When TiO2 (P6222) is calculated with HSE06, the volume of the conventional unit cell (Z = 3) is 175.9 Å³. When orthorhombic Zr₆Bi₂SbO₆ (Fmmm) is calculated with r²SCAN, the volume of the conventional unit cell is 967.9 Å³ and the number of atoms in the cell is 60. When monoclinic TiSnSe₄ (P2/m) is calculated with LDA, the volume of the conventional unit cell (Z = 1) is 136.4 Å³. When tetragonal NdPaO₄ (P4/mmm) is calculated with r²SCAN, the volume of the conventional unit cell (6 atoms) is 81.84 Å³. When BaSnP (P4/nmm) is calculated with r2SCAN+rVV10, the volume of the conventional unit cell (6 atoms) is 192.8 Å³ and the volume per atom is 32.13 Å³. When tetragonal Ti₂MoCo (P4/mmm) is calculated with EAM (force field), the volume of the conventional unit cell (Z = 1) is 62.26 Å³. We ran PET-MAD-S 1.6 (machine-learned potential) on orthorhombic CsAuCuCl₃ (Ama2) and found that its volume of the conventional unit cell is 690.6 Å³, its number of formula units Z is 4 and its volume per atom is 28.78 Å³. When tetragonal CuFeSe₂ (copper iron diselenide) (P4̄m2) is calculated with HSEsol, the volume of the conventional unit cell (4 atoms) is 83.52 Å³.